When cubic francium zinc fluoride (Fr3ZnF6) [Fm-3m] is calculated with DFT-r2SCAN, the reflectivity at 450 nm is 4 %, the reflectivity at 550 nm is 5 %, the reflectivity at 633 nm is 2 % and the reflectivity at 650 nm is 2 %. When cubic Ca-Au-In compound CaAu6In [Pm-3] is calculated with DFT-r2SCAN, the reflectivity at 450 nm is 49 %, the reflectivity at 550 nm is 56 %, the reflectivity at 633 nm is 64 % and the reflectivity at 650 nm is 66 %.